Calculated properties

We ran r2SCAN on Sc2S3 (C2/m, No. 12) and found that its ρ_calc is 2.85 g/cm³, its E_hull (compound itself excluded from the hull) is 80 meV/atom and its cohesive energy Ec is 5.50 eV per atom. When Sc2S3 (Fddd) is measured, the cohesive energy is 5.71 eV per atom (heats of formation). When Sc2S3 (orthorhombic, Fddd) is measured, the density is 2.91 g/cm³ (298 K).

We ran r2SCAN + spin-orbit coupling on WCrB2 (Amm2) and found that its magnetocrystalline anisotropy K is 3.84 MJ/m³ and its magnetocrystalline anisotropy energy is 0.91 meV per magnetic atom.

We ran r2SCAN+rVV10 on Y10C3Bi4 (I4/mmm) and found that its volume-specific absorption cross-section σ_abs/V of a small sphere in H₂O (400–700 nm) is 15 μm²/μm³ and its volume-specific absorption cross-section σ_abs/V of a small sphere in H₂O (700–1350 nm) is 11 μm²/μm³.

When CuInHfS4 (Imma) is calculated with r2SCAN + spin-orbit coupling (remark: The undoped crystal's own electrons and holes change the coefficient by 10 μV/K or more up to 10¹⁸ per cm³ at 600 K and up to 10¹⁹ at 900 K, and the second set's often at heavier doping and lower temperature too. Those values, of which some even have their sign reversed, hang on the gap, and on giving electrons and holes the same relaxation time. r2SCAN usually makes a gap too narrow. HSE06 gives these bands a gap of 1.29 eV), the S (undoped, τ ∝ 1/DOS, 300 K) is -842 μV K⁻¹, the S (undoped, τ ∝ 1/DOS, 600 K) is -460 μV K⁻¹ and the S (undoped, τ ∝ 1/DOS, 900 K) is -308 μV K⁻¹.

When NiMnO2(OH) (Cmc21, No. 36) is calculated with r2SCAN+U, the Curie–Weiss temperature is -215 K.

When AgNO3 (R3m, No. 160) is calculated with r2SCAN, the splitting of the top two valence bands is 0.52 eV.

When K2CdPbO4 (I-42m) is calculated with r2SCAN, the E_f is -1.23 eV per atom.

When p-type carriers in Mg2AsPO7 (Cm, No. 8) is calculated with HSE06 + spin-orbit coupling, the thermoelectric power at 900 K and a carrier density of 1e+18 cm⁻³ is 805 μV K⁻¹, the thermoelectric power at 900 K and a carrier density of 1e+19 cm⁻³ is 606 μV K⁻¹, the thermoelectric power at 900 K and a carrier density of 1e+20 cm⁻³ is 408 μV K⁻¹ and the thermoelectric power at 900 K and a carrier density of 1e+21 cm⁻³ is 214 μV K⁻¹.